Simulation summary

* Hf3Ru3GeSi2 [P-62m]: DFT-r2SCAN energy above hull 58 meV/atom, cohesive energy 6.57 eV/atom, states at Fermi level 0.38 per eV per atom, unenhanced Sommerfeld coefficient 8.01 mJ/(mol K²), density 11.3 g/cm³, formation energy with spin-orbit coupling -0.888 eV/atom
* Cu5Au2 [C2/m]: DFT-r2SCAN energy above hull 10 meV/atom, cohesive energy 3.79 eV/atom, states at Fermi level 0.28 per eV per atom, unenhanced Sommerfeld coefficient 4.55 mJ/(mol K²), density 12.7 g/cm³, formation energy with spin-orbit coupling -0.045 eV/atom
* YMgCu2Si2 [P-3m1]: DFT-r2SCAN energy above hull 48 meV/atom, cohesive energy 4.31 eV/atom, states at Fermi level 0.35 per eV per atom, unenhanced Sommerfeld coefficient 4.98 mJ/(mol K²), density 4.99 g/cm³
* Pd2BiAs [P21/c]: DFT-r2SCAN energy above hull 25 meV/atom, cohesive energy 3.64 eV/atom, states at Fermi level 0.44 per eV per atom, unenhanced Sommerfeld coefficient 4.12 mJ/(mol K²), density 10.43 g/cm³, formation energy with spin-orbit coupling -0.276 eV/atom